First-principles data

Formula; Space group; Theory; Result
orthorhombic CdGa2Sb2; Cmmm, #65; PBE+D3(BJ); unit cell volume (10 atoms) 238.3 Å³
MAX-phase GaNTi2; -; PBE; volume of the unit cell (Z = 2) 104.8 Å³
trigonal AgGaOS; P3m1, #156; PBEsol; "volume of the conventional unit cell 65.05 Å³; number of formula units Z 1"
monoclinic HgMgS4Te4Zn6; Pm, #6; SevenNet-l3i5 (machine-learned potential); "volume of the conventional unit cell 417.9 Å³; number of atoms in the cell 16"
LaY3Ge2I4; Pm; PBE+D3(BJ); conventional cell volume (Z = 1) 328.9 Å³
monoclinic Co2Li2Mn3O16TiZn4; P2_1, #4; r²SCAN+U; "cell volume V 550.5 Å³; number of formula units Z 2"
trigonal Br2Cs3H; P-3m1, #164; r²SCAN+rVV10; "unit cell volume (Z = 1) 249.8 Å³; volume per atom 41.64 Å³"
tetragonal GaInN4Sb2; I-4, #82; PET-OMAD-S (machine-learned potential); volume of the unit cell (16 atoms) 252.3 Å³